## IrTe2/α-In2Se3 monolayer (tetrahedral In down)
r²SCAN+rVV10 results
change of vacuum level on adding the sheet: 1.191 eV